Computed values

hybrid DFT (HSE06) gives the cobalt bromide CoBr<sub>2</sub> [P-3m1, No. 164] (remark: other calculations of this phase find no net moment) a magnetic moment of 3.0 μB per formula unit. DFT (r2SCAN) predicts that MoZrTe<sub>2</sub>S<sub>2</sub> [P3m1, No. 156] has a magnetic moment of 0.00 μB per formula unit. hybrid DFT (HSE06) gives PdCo3Au3In5 [P3m1] (remark: another spin order may be lower) a magnetic moment of 5.47 μB per formula unit. DFT (r2SCAN) predicts that the copper niobium nitride CuNb<sub>4</sub>N<sub>5</sub> [P-6m2, No. 187] (remark: the magnetic order is undecided) has a magnetic moment of 0.98 μB per formula unit. DFT (PBEsol) predicts that the Fe-Ni-Sn compound FeNiSn<sub>2</sub> [P6/mmm, No. 191] (remark: another spin order may be lower) has a magnetic moment of 1.70 μB per formula unit. DFT (r2SCAN) gives Pr7CoNi28Ru6 [P-6] (remark: 4f moments left out; the magnetic order is undecided) a magnetic moment of 18.64 μB per formula unit. DFT (PBEsol) gives the plutonium bismuth antimonide Pu<sub>4</sub>BiSb<sub>3</sub> [Pm-3m, No. 221] (remark: another spin order may be lower) a magnetic moment of 20.13 μB per formula unit. DFT (r2SCAN) gives the barium strontium bismuth oxide Ba<sub>4</sub>SrBi<sub>3</sub>O<sub>12</sub> [Im-3m, No. 229] a magnetic moment of 0.00 μB per formula unit. DFT (r2SCAN) predicts that Cu2GaBSe4 [I-4] has a magnetic moment of 0.00 μB per formula unit. DFT (PBE) predicts that the titanium cobalt phosphide TiCoP [Pnma, No. 62] has a magnetic moment of 0.00 μB per formula unit. DFT (r2SCAN) gives the yttrium copper germanide Y<sub>2</sub>CuGe<sub>2</sub> [C2/m, No. 12] a magnetic moment of 0.63 μB per formula unit. r2SCAN+U gives the sodium manganese palladium oxide NaMnPd<sub>2</sub>O<sub>6</sub> [C2, No. 5] (remark: the magnetic order is undecided) a magnetic moment of 4.0 μB per formula unit.